DFT results

We ran r²SCAN on the neutral O vacancy (V(O)) in lanthanum iridium oxide LaIr₂O₆ [P-31m] (O-rich growth conditions) and found that its formation energy is 3.23 eV.
We ran r²SCAN on the neutral Sr vacancy (V(Sr)) in Sr₃SiO₅ (tristrontium silicate) [P4/ncc] (Wyckoff site 8f, x = 0.06, y = 0.94, z = 0.25, Sr-rich chemical potential) and found that its formation energy is 7.60 eV.